DFT results

r2SCAN meta-GGA predicts that Ca₃Cu₂Ga₃ [Cmcm, No. 63] has a unit-cell volume of 671.4 Å³, a number of atoms in the cell of 32 and a volume per atom of 20.98 Å³.

r2SCAN meta-GGA predicts that La₂GeAs [Cmcm, No. 63] has a unit cell volume (16 atoms) of 461.0 Å³ and a volume per atom of 28.81 Å³.

PET-MAD-S 1.6 (machine-learned potential) gives KClF4 [I4/mcm] a unit cell volume (24 atoms) of 401.6 Å³.

LDA+U gives CdZnGe₂As₄ [I4̄, No. 82] a cell volume V of 368.3 Å³ and a number of atoms in the cell of 16.

HSE06 hybrid DFT gives NaSrP [P6₃/mmc, No. 194] a unit cell volume of 151.0 Å³, a number of formula units Z of 2 and a volume per atom of 25.17 Å³.

r2SCAN meta-GGA gives FeNiGe [F4̄3m, No. 216] a volume of the unit cell of 170.0 Å³ and a number of atoms in the cell of 12.

N12 predicts that Cs₂KRbPt₂C₄ [Cm, No. 8] has a volume of the conventional unit cell (20 atoms) of 545.6 Å³.

r2SCAN meta-GGA predicts that MoCr₂Si [Ama2, No. 40] has a cell volume V (16 atoms) of 203.5 Å³.